Computed values

* FeVO$_{3}$ (space group R-3), transition: Curie: r²SCAN+U fit to orders, Monte Carlo Curie temperature from energy mapping 546 K; vs measured: FeVO3 (phase not stated): Curie temperature = 445 K (approximate; small spontaneous net moment vanishes, vibrating coil magnetometer)